Measurements on UPtGa5 (P4/mmm) find a = 4.341, c = 6.813 Å (HoGa5Co type). We ran PBEsol on UPtGa₅ (No. 123) (remark: not the ground state) and found that its mass per unit volume is 10.47 g/cm3, its mean nearest-neighbour distance is 2.662 Å, its a-axis lattice constant is 4.293 Å, its length of lattice vector c is 6.730 Å and its average of the 8 shortest interatomic distances from the Pt site is 2.564 Å. When InSnTe (No. 166) is calculated with r2SCAN, the mass per unit volume is 5.39 g/cm3, the signed distance to the hull of all other phases (positive above) is 14 meV/atom and the E_coh per atom is 2.95 eV/atom. When CaTl₂Bi₂ (No. 139) is calculated with PBEsol, the mass per unit volume is 8.943 g/cm3, the mean nearest-neighbour distance is 3.158 Å, the a-axis lattice constant is 4.437 Å, the length of lattice vector c is 16.35 Å and the shortest interatomic distance involving Bi is 3.017 Å. We ran r2SCAN on Bi14WO24 (P1) and found that its mass per unit volume is 8.70 g/cm3. We ran r2SCAN on Cu₅₃Ni₃₃Si₁₄ glass (remark: a learned potential made the glass) and found that its mass density ρm is 8.299 g/cm3, its average coordination number Z is 12.127, its bond length (mean) is 2.514 Å and its energy of formation from the elements is -0.076 eV/atom. When amorphous Mo58Ta42 is calculated with r2SCAN (remark: a learned potential made the glass), the mass density ρm is 12.754 g/cm3, the average coordination number Z is 12.903, the bond length (mean) is 2.946 Å and the energy of formation from the elements is 0.205 eV/atom. We ran rev-vdW-DF2 on Y2C electride (R-3m) and found that its mass per unit volume is 4.67 g/cm3. When Sr3GeO5 (I4cm) is calculated with r2SCAN, the mass per unit volume is 5.18 g/cm3, the signed distance to the hull of all other phases (positive above) is 24 meV/atom and the E_coh per atom is 5.38 eV/atom. We ran r2SCAN on NiPd₆In (No. 225) and found that its mass per unit volume is 11.16 g/cm3, its signed distance to the hull of all other phases (positive above) is 63 meV/atom, its E_coh per atom is 4.16 eV/atom and its electronic DOS g(EF) is 0.92 per eV per atom. When FeBe₈Ge₃Si₄P₁₆ (No. 82) is calculated with HSEsol, the mass per unit volume is 2.97 g/cm3 and the signed distance to the hull of all other phases (positive above) is 60 meV/atom. Measurements on LiGdMo2O8 (scheelite, I41/a) find a density of 5.25 g/cm³ (single crystal, X-ray). When LiGdMo₂O₈ (lithium gadolinium molybdate) (No. 13) is calculated with r2SCAN+U, the mass per unit volume is 5.45 g/cm3 and the signed distance to the hull of all other phases (positive above) is 17 meV/atom. When AgCu2TeO6 (C2/c) is calculated with r2SCAN, the mass per unit volume is 5.60 g/cm3. We ran r2SCAN on Ca2Co6P5 (I4/mmm) and found that its mass per unit volume is 5.67 g/cm3. When CuSb₁₆F₄₇ (No. 1) (NM calculation) is calculated with optB86b-vdW, the mass per unit volume is 4.68 g/cm3. When Ba₂Pt₄Ge₃As (No. 115) is calculated with r2SCAN, the mass per unit volume is 10.7 g/cm3. When ZrPdSi (No. 62) (NM calculation) is calculated with r2SCAN, the mass per unit volume is 7.61 g/cm3, the E_coh per atom is 5.86 eV/atom and the electronic DOS g(EF) is 0.073 per eV per atom.